DFT results

Compound & Case & Theory & r2SCAN+rVV10 work of adhesion W_ad with Cu(111) [J/m^2] & Wetting ratio with the copper (111) surface calculated using r2SCAN with the rVV10 van der Waals correction \\
\hline
Lu2Mo4Ga3C3 i-MAX phase & partner: Cu(111) & r²SCAN+rVV10 & 3.67 & 0.99 \\